We ran PBE+U on Ga₃Ni₂Gd (space group Cmcm) (remark: another spin order may be lower) and found that its total spin moment is 7.29 μB per formula unit. When SnY₂Se (space group I4₁/amd) is calculated with r²SCAN, the net moment per formula unit is 0.00 μB. We ran r²SCAN on CeMg8Ni (space group P4/m) and found that its magnetic moment per formula unit is 1.77 μB. We ran r2SCAN+rVV10 on RaCd2As2 (space group P-3m1) and found that its total magnetic moment per formula unit is 0.00 Bohr magnetons. When SnBa₄Te₅ (space group I4) is calculated with HSE06, the magnetic moment is 0.00 μB/formula unit. When Ga₂InBa₈ (space group Imm2) is calculated with r²SCAN, the total spin moment is 1.16 μB/formula unit. We ran LAK on Mg2MnI3Br3 (space group P1) (remark: another spin order may be lower) and found that its magnetic moment is 5.00 μB per formula unit. We ran WC on Fe5CoB6 (space group Amm2) (remark: another spin order may be lower) and found that its magnetic moment is 6.54 μB/formula unit.